{"compound": "Zr2Ti2NbN5", "space_group": "Immm, orthorhombic", "method": "MACE-MPA-0 (machine-learned potential)", "volume of the conventional unit cell (20 atoms) [Å³]": 220.7}
{"compound": "Tm4Co2Cd3", "space_group": "P2/m, monoclinic", "method": "r2SCAN meta-GGA", "volume of the conventional unit cell [Å³]": 195.3, "number of atoms in the cell": 9}
{"compound": "Y3Zn2Ga", "space_group": "P-3m1, trigonal", "method": "GGA-PBEsol", "volume of the conventional unit cell (Z = 1) [Å³]": 131.0, "volume per atom [Å³]": 21.84}
{"compound": "Si2O3Cl2", "space_group": "C2, monoclinic", "method": "optB86b-vdW", "volume of the conventional unit cell (Z = 2) [Å³]": 301.0}
{"compound": "Zn2ScPd3", "space_group": "P4/mmm, tetragonal", "method": "r2SCAN meta-GGA", "volume of the conventional unit cell (Z = 1) [Å³]": 91.33}
{"compound": "In3Al2NP4", "space_group": "R3m", "method": "GGA-PBEsol", "volume of the conventional unit cell (hexagonal axes, Z = 3) [Å³]": 634.9}
{"compound": "PtCd8", "space_group": "I4/mmm, tetragonal", "method": "GGA-PBEsol", "volume of the conventional unit cell (Z = 2) [Å³]": 349.1, "volume per atom [Å³]": 19.40}
{"compound": "Zr3W", "space_group": "Immm, orthorhombic", "method": "GGA-PBEsol", "volume of the conventional unit cell [Å³]": 162.3, "number of formula units Z": 2, "volume per atom [Å³]": 20.29}
{"compound": "Tl2Sr3Pb2F12", "space_group": "C2/m", "method": "r2SCAN meta-GGA", "volume of the conventional unit cell (Z = 2) [Å³]": 707.9}
{"compound": "Al2NP", "space_group": "R3m, rhombohedral", "method": "rev-vdW-DF2", "volume of the conventional unit cell (hexagonal axes, 12 atoms) [Å³]": 181.9}
{"compound": "CdBeSeTe", "space_group": "P3m1, trigonal", "method": "r²SCAN+rVV10", "volume of the conventional unit cell (4 atoms) [Å³]": 100.9, "volume per atom [Å³]": 25.23}
{"compound": "Ag2CdSnS2Se2", "space_group": "Fmm2", "method": "PET-MAD-S 1.6 (machine-learned potential)", "volume of the conventional unit cell (Z = 4) [Å³]": 839.4}